{"formula": "BaRh2Sb", "sg": "R-3m, no. 166", "xc": "r2SCAN+rVV10", "L* (CIELAB colour)": 73, "color coordinate a*": 4, "colour coordinate b*": 1, "CIELAB chroma": 4}
{"formula": "Pd2RhTe2", "sg": "Ibam, no. 72", "xc": "DFT (r2SCAN)", "L* (CIELAB colour)": 81, "color coordinate a*": -2, "colour coordinate b*": 5, "CIELAB chroma": 5}
{"formula": "LaPd3Rh4O12", "sg": "Im-3, no. 204", "xc": "DFT (r2SCAN)", "L* (CIELAB colour)": 66, "color coordinate a*": -3, "colour coordinate b*": -6, "CIELAB chroma": 6}
{"formula": "Mg4PdPt2", "sg": "R-3m, no. 166", "xc": "DFT (r2SCAN)", "L* (CIELAB colour)": 85, "color coordinate a*": 1, "colour coordinate b*": 2, "CIELAB chroma": 3}
{"formula": "Mg2Pd4Ag3", "sg": "C2/m, no. 12", "xc": "DFT (r2SCAN)", "L* (CIELAB colour)": 81, "color coordinate a*": 0.00, "colour coordinate b*": 6, "CIELAB chroma": 6}
{"formula": "SrMg4Rh2", "sg": "P42/mnm, no. 136", "xc": "DFT (r2SCAN)", "L* (CIELAB colour)": 83, "color coordinate a*": 0.00, "colour coordinate b*": 4, "CIELAB chroma": 4}
{"formula": "LaNiRhGaAs", "sg": "P4/nmm, no. 129", "xc": "DFT (r2SCAN)", "L* (CIELAB colour)": 76, "color coordinate a*": -2, "colour coordinate b*": 6, "CIELAB chroma": 6}
{"formula": "Co2Al3", "sg": "I4/mmm, no. 139", "xc": "DFT (r2SCAN)", "L* (CIELAB colour)": 74, "color coordinate a*": -2, "colour coordinate b*": 0.00, "CIELAB chroma": 2}
{"formula": "Sr2CoFeO6", "sg": "Cmmm, no. 65", "xc": "r2SCAN+U", "L* (CIELAB colour)": 65, "color coordinate a*": 6, "colour coordinate b*": -4, "CIELAB chroma": 7}
{"formula": "Sr3Ag2Au3", "sg": "Cmcm, no. 63", "xc": "DFT (r2SCAN)", "L* (CIELAB colour)": 82, "color coordinate a*": -5, "colour coordinate b*": 6, "CIELAB chroma": 7}
{"formula": "PdRhTe6", "sg": "R-3, no. 148", "xc": "r2SCAN+rVV10", "L* (CIELAB colour)": 85, "color coordinate a*": 2, "colour coordinate b*": 0.00, "CIELAB chroma": 2}
{"formula": "HfPtAl", "sg": "P-62m, no. 189", "xc": "DFT (r2SCAN)", "L* (CIELAB colour)": 77, "color coordinate a*": 2, "colour coordinate b*": 0.00, "CIELAB chroma": 2}
{"formula": "TaFeRuGe", "sg": "F-43m, no. 216", "xc": "DFT (r2SCAN)", "L* (CIELAB colour)": 75, "color coordinate a*": 2, "colour coordinate b*": -1, "CIELAB chroma": 2}
{"formula": "Sc3P2S", "sg": "P-3m1", "xc": "DFT (r2SCAN)", "L* (CIELAB colour)": 63, "color coordinate a*": 2, "colour coordinate b*": -4, "CIELAB chroma": 4}
{"formula": "L12 ScGa3", "sg": "Pm-3m, no. 221", "xc": "DFT (r2SCAN)", "L* (CIELAB colour)": 87, "color coordinate a*": -3, "colour coordinate b*": -1, "CIELAB chroma": 3}
{"formula": "SrCoPH", "sg": "P4/nmm, no. 129", "xc": "DFT (r2SCAN)", "L* (CIELAB colour)": 63, "color coordinate a*": 5, "colour coordinate b*": 4, "CIELAB chroma": 6}